Computed values

| compound | space group | theory | intrinsic resistivity at 300 K [μΩ cm] |
|---|---|---|---|
| W2GeSi3 | P4/nmm | PBEsol | 14.5 |